Calculated properties

At the GFN1-xTB (tight binding) level, B1 TiC shows a unit cell volume (8 atoms) of 78.38 Å³ and a volume per atom of 9.797 Å³.
At the SG4 level, Ag4Te3SeS2 (space group Cm) shows a unit cell volume of 496.5 Å³, a number of atoms in the cell of 20 and a volume per atom of 24.82 Å³.
According to r2SCAN meta-GGA, CaMg3O2S2 (space group C2) has a unit cell volume (Z = 2) of 269.3 Å³.
According to HSE06 hybrid DFT, MgCd2Te3 (space group Imm2) has a volume of the unit cell of 417.7 Å³ and a number of atoms in the cell of 12.
At the HISS level, YRu2BP (space group Cmcm) shows a unit cell volume of 291.8 Å³ and a number of atoms in the cell of 20.
At the DFT (PBE) level, NbNiSi4 (space group F222) shows a unit cell volume of 333.4 Å³ and a number of formula units Z of 4.
According to SevenNet-l3i5 (machine-learned potential), Na3TaO4 (space group C2/m) has a volume of the unit cell of 195.2 Å³ and a number of formula units Z of 2.
According to HSE06+D3(BJ), ZrSn2Te6 (space group R-3) has a unit-cell volume (hexagonal axes) of 799.2 Å³, a number of atoms in the cell of 27 and a volume per atom of 29.60 Å³.
According to revPBE, A15 Mo3Si has a cell volume (Z = 2) of 119.2 Å³.
According to r2SCAN meta-GGA, Heusler Co2ZrSn (space group Fm-3m) has a unit-cell volume (Z = 4) of 245.4 Å³.
At the r2SCAN+D3(BJ) level, Ga2Te2ClBr (space group Cm) shows a unit-cell volume of 384.3 Å³, a number of formula units Z of 2 and a volume per atom of 32.02 Å³.
At the DFT (PBE) level, SrSi2O5 (space group C2/c) shows a volume of the conventional unit cell of 351.0 Å³ and a number of formula units Z of 4.